Calculated properties

formula  space group  method  remark  net moment per formula unit [μB]
FeBrCl  Cmc2₁, No. 36  r2SCAN+U+rVV10  -  0.00
Rh₆BaSi₄  P-6m2, No. 187  r2SCAN  -  0.00
Ni2MnTe3  P63/mmc  rev-vdW-DF2  -  0.00
TiLi₂Rb₂Te₄  P4₂/mcm, No. 132  r2SCAN+rVV10  -  0.00
MnNi2Al3  P4/mmm  LDA  -  1.90
GaRu₄Ta₃  Im-3m, No. 229  r2SCAN  the magnetic order is undecided  0.85
In₄Mg₇  P-6m2, No. 187  r2SCAN  -  0.00
rock-salt ScS  -  r2SCAN  -  0.00
NaAlS₂O₈  P-4, No. 81  r2SCAN  -  0.00
Al₂Np  Fd-3m, No. 227  HSEsol  other calculations of this phase find no net moment  4.35
LiGaO2  Pna21  r2SCAN+rVV10  -  0.00
Zn₂Cs₂Sb₄Te₉  C2/m, No. 12  HSEsol  -  0.00
Al₂GaV  P4₂/mmc, No. 131  r2SCAN  -  0.00
NbSbF₁₀  P-1, No. 2  r2SCAN+rVV10  -  0.00
TaLi₄O₄  I4/m, No. 87  r2SCAN  -  0.00
Sr₁₀As₂S₇  P2₁/c, No. 14  r2SCAN  -  0.00
AlFeCo₂  Fm-3m, No. 225  PBE  -  4.98
PdIrFe₂  P4/mmm, No. 123  revPBE  -  0.00
CdI2-type FeBr₂  -  PBE  other calculations of this phase find no net moment  4.00
Fe₇Zr₄Si  Pnnm, No. 58  r2SCAN  -  12.26
CdI2-type TiCl₂  -  RPBE  in its own antiferromagnetic order  0.00
ScCu4Be  P63mc  r2SCAN  -  0.00
Ir₁₆Si₁₅As  Cm, No. 8  r2SCAN  -  0.00
RuCd₈Hg₂LiS₁₂  P1, No. 1  r2SCAN+rVV10  -  0.00
Al₂TeSe₂  I4₁md, No. 109  r2SCAN+rVV10  -  0.00
NiPdCo₄  P-6m2, No. 187  r2SCAN  another spin order may be lower  8.40
V₂CaF₈  I4/mmm, No. 139  r2SCAN  another spin order may be lower  3.99
Ba₄Sb₂O  Pcca, No. 54  r2SCAN  -  0.00
AlInCdTe₄  Pc, No. 7  r2SCAN  -  0.00
W₄TaS  P4/nmm, No. 129  r2SCAN+rVV10  -  0.00
BeCoB  Fdd2, No. 43  r2SCAN  -  0.00
FeBiO4  I41/a  r2SCAN-L  other calculations of this phase find no net moment  3.0